Computed values

Compound; Case; Functional; Maximum distance from C to its first-shell neighbors [Å]; Volumetric change [%]
α-CF₄; under an applied pressure of 1 GPa; HSE06+D3; 1.325; -9.326